DFT results

Formula, Space group, Functional, Result
Zr-Co-Ru-Sn compound ZrCoRuSn, F-43m, r2SCAN + SOC, orbital contribution to the Co magnetic moment with spins oriented along the c axis 0.049 μ_B; local orbital moment on Co for spin quantisation along the a axis 0.048 μ_B
Ni-Rh-Ir compound NiRh3Ir3, P63/m, r2SCAN + SOC, local orbital moment on Ir for spin quantisation along the a axis 0.020 μ_B